With r²SCAN, we obtain for Na14Mg2O9 (space group P-3) an electron effective mass m* of 0.39 m_0.
Calculations on BaMg2GaO4F (space group I4/mcm) with PBEsol yield an electron effective mass m* of 0.33 m_0.
With r²SCAN, we obtain for MgZn4Se2Te3 (space group I-4m2) an electron effective mass m* of 0.13 m_0.
With PBEsol, we obtain for LiTaOsPb (space group F-43m) an electron effective mass m* of 0.47 m_0.
With r2SCAN+rVV10, we obtain for C14H14BrNO (space group P-1) an electron effective mass m* of 8.40 m_0.
Calculations on La(SeO3)F (space group P-1) with r²SCAN yield an electron effective mass m* of 2.10 m_0.
Calculations on Mg2UMoO6 (space group R3) with r2SCAN+U yield an electron effective mass m* of 4.20 m_0.
Calculations on K2NaGeOF5 (space group I4mm) (+1.5% biaxial strain in the (110) plane) with HSE06 yield an electron effective mass m* of 0.54 m_0.
With r2SCAN+U, we obtain for CdZnNi2F8 (space group Cmmm) an electron effective mass m* of 0.49 m_0.
With r²SCAN, we obtain for LiSrInO3 (space group P21/m) an electron effective mass m* of 0.38 m_0.
With r²SCAN, we obtain for Ca2ZnP2 (space group P2_1/c) an electron effective mass m* of 0.93 m_0.
With PBEsol, we obtain for MgHgZn2Te4 (space group P3m1) an electron effective mass m* of 0.06 m_0.
With r2SCAN+rVV10, we obtain for SrLaCuSe3 (space group Pnma) an electron effective mass m* of 0.69 m_0.
With r2SCAN+rVV10, we obtain for NaSrGaP2 (space group C2/m) an electron effective mass m* of 0.19 m_0.
Calculations on C9H16N2O3 (space group P-1) with r2SCAN+rVV10 yield an electron effective mass m* of 4.60 m_0.
Calculations on ZnSnSe3 (space group R-3) with PBEsol (remark: doubtful: the gap is so narrow that the bands may be inverted) yield an electron effective mass m* of 0.06 m_0.
With r²SCAN, we obtain for La2PdO4 (space group P4/ncc) an electron effective mass m* of 2.20 m_0.
Calculations on KRhF4 (space group C2/c) with r²SCAN yield an electron effective mass m* of 4.40 m_0.
With r²SCAN, we obtain for tin(II) carbonate (space group Pnma) an electron effective mass m* of 1.30 m_0.
Calculations on Ag2CdSiS3Te (space group Cm) with HSE03 yield an electron effective mass m* of 0.19 m_0.
Calculations on Ce2N2Se (space group P63/mmc) with r²SCAN yield an electron effective mass m* of 4.50 m_0.
With r²SCAN, we obtain for γ-aluminum hydride an electron effective mass m* of 0.60 m_0.
With v2-sregTM, we obtain for Cd3HgS3Se (space group Amm2) an electron effective mass m* of 0.09 m_0.
Calculations on Rb3CoO2 (space group Pnma) with r²SCAN yield an electron effective mass m* of 1.60 m_0.
With PBEsol, we obtain for CsRb3Pt2Sb4 (space group Amm2) an electron effective mass m* of 0.20 m_0.
Calculations on AmHf(BO3)2 (space group R-3c) with r²SCAN yield an electron effective mass m* of 0.57 m_0.
With r2SCAN+rVV10, we obtain for Sr2CuO2IBr (space group I4mm) an electron effective mass m* of 1.10 m_0.
With r²SCAN, we obtain for SrAg3F6 (space group Cmmm) an electron effective mass m* of 20.00 m_0.
Calculations on Li2PbGeCl6 (space group R3) with r2SCAN+rVV10 yield an electron effective mass m* of 1.40 m_0.
Calculations on KNa4I5 (space group R-3m) with r²SCAN yield an electron effective mass m* of 0.30 m_0.
Calculations on C4H6O2 (space group P2_1/c) with r2SCAN+D4 (remark: doubtful: the cell isn't fully relaxed) yield an electron effective mass m* of 7.35 m_0.
With r²SCAN, we obtain for FrCsPtH2 (space group P4/nmm) (4/4 superlattice) an electron effective mass m* of 0.41 m_0.